DFT results

Calculations on GdF3 (#194) with r2SCAN meta-GGA yield a unit cell volume of 96.80 Å³ and a number of atoms in the cell of 8.

With r2SCAN meta-GGA, we obtain for Mn2Ga6P (#35) a unit cell volume of 2513 Å³ and a number of atoms in the cell of 144.

Calculations on CaZn2H3O3F3 (#8) with GGA-PBEsol yield a unit cell volume of 261.3 Å³ and a number of formula units Z of 2.

With B3PW91, we obtain for Ba3Sr3ZrO8 (#12) a unit cell volume (Z = 2) of 577.1 Å³.

Calculations on Tl2Zn3Se4 (#26) with r2SCAN meta-GGA yield a unit cell volume (Z = 4) of 907.6 Å³ and a volume per atom of 25.21 Å³.

Calculations on Hf2Re (#139) with GGA-PBE yield a unit cell volume (6 atoms) of 116.3 Å³.

Calculations on BeGa2S4 (#82) with r2SCAN meta-GGA yield a unit cell volume (Z = 2) of 268.7 Å³ and a volume per atom of 19.19 Å³.

Calculations on Heusler Ru2TiSn with PET-MAD (a learned potential that was trained on r²SCAN), at its own relaxed structure and not DFT's yield a unit cell volume of 244.3 Å³, a number of atoms in the cell of 16 and a volume per atom of 15.27 Å³.

Calculations on RbLaS2 (R-3m) with PET-OMAD-S (machine-learned potential) yield a unit cell volume (hexagonal axes, Z = 3) of 356.8 Å³.

With r2SCAN meta-GGA, we obtain for Zr4Ir4Fe3Co (#10) a unit cell volume (12 atoms) of 189.9 Å³ and a volume per atom of 15.82 Å³.

With DFT-LDA, we obtain for Bi2O2Se (#139) a unit cell volume (Z = 2) of 181.3 Å³.

Calculations on RuCu4Al10 (#166) with GGA-PBEsol yield a unit cell volume (hexagonal axes) of 715.3 Å³ and a number of atoms in the cell of 45.

Calculations on CaP2N4 (#82) with r2SCAN meta-GGA yield a unit cell volume (Z = 2) of 168.3 Å³.

Calculations on Cs2PtP2 (#12) with r2SCAN meta-GGA yield a unit cell volume of 352.7 Å³ and a number of formula units Z of 2.

Calculations on monoclinic MgWO4 with PET-MAD (a learned potential that was trained on r²SCAN), at its own relaxed structure and not DFT's yield a unit cell volume (12 atoms) of 130.8 Å³.

With r2SCAN meta-GGA, we obtain for NbCrMo (Imma) a unit cell volume of 185.5 Å³, a number of atoms in the cell of 12 and a volume per atom of 15.46 Å³.

With rigid-ion Morse (force field), we obtain for SnTiO4 (#149) (remark: doubtful) a unit cell volume (Z = 2) of 312.3 Å³.

With r2SCAN meta-GGA, we obtain for W3Mn3B4 (#38) a unit cell volume of 205.2 Å³ and a number of atoms in the cell of 20.

With r²SCAN+U, we obtain for Ba2CrNpO6 (#225) a unit cell volume (40 atoms) of 571.2 Å³ and a volume per atom of 14.28 Å³.

Calculations on Sc2Ru3Ga (#65) with HSE12s yield a unit cell volume (Z = 2) of 181.4 Å³ and a volume per atom of 15.11 Å³.

With GGA-PBEsol, we obtain for Pb4Si7C (#6) a unit cell volume of 269.9 Å³ and a number of atoms in the cell of 12.

With PET-MAD-S 1.6 (machine-learned potential), we obtain for Mo2Ru2CP3 (#156) a unit cell volume (8 atoms) of 105.0 Å³.

With r2SCAN meta-GGA, we obtain for Ge3N4 (#220) a unit cell volume (28 atoms) of 315.3 Å³.

With r2SCAN meta-GGA, we obtain for antiperovskite La3InO a unit cell volume (5 atoms) of 131.4 Å³.

With r2SCAN meta-GGA, we obtain for NiMn2O4 (Imma) a unit cell volume of 291.2 Å³, a number of formula units Z of 4 and a volume per atom of 10.40 Å³.

With GGA-PBEsol, we obtain for MgCu2B2 (#139) a unit cell volume (Z = 2) of 104.3 Å³.

Calculations on KCoF3 (#123) with GGA-PBE yield a unit cell volume (5 atoms) of 68.87 Å³.

Calculations on chalcopyrite CuBSe2 (#122) with r2SCAN meta-GGA yield a unit cell volume (16 atoms) of 270.2 Å³.

Calculations on Na7Ga9S16 (#1) with r²SCAN+rVV10 yield a unit cell volume of 683.5 Å³, a number of formula units Z of 1 and a volume per atom of 21.36 Å³.

With r2SCAN meta-GGA, we obtain for La4P3S (#65) a unit cell volume of 437.3 Å³, a number of atoms in the cell of 16 and a volume per atom of 27.33 Å³.

With r2SCAN meta-GGA, we obtain for TiNi6Sb (#123) a unit cell volume (8 atoms) of 95.84 Å³.

Calculations on SnSi4Ge5 (R3m) with PET-OMat-S (machine-learned potential) yield a unit cell volume (hexagonal axes) of 701.5 Å³, a number of formula units Z of 3 and a volume per atom of 23.38 Å³.